Within Slack's formula on r²SCAN+U's elastic constants, iron antimonate (FeSbO4) [No. 65] is found to have a κ_L (Slack, 300 K) of 22.1 W m⁻¹ K⁻¹.
Within Slack's formula on r²SCAN+rVV10's elastic constants, MgBeTe2 [No. 122] is found to have a κ_L (Slack, 300 K) of 2.88 W m⁻¹ K⁻¹.